DFT results

ScCo2B2C [I4/mmm]
functional: DFT-r2SCAN
real part of the dielectric function at 633 nm: -1.2
imaginary part of the dielectric constant at a wavelength of 633 nm: 28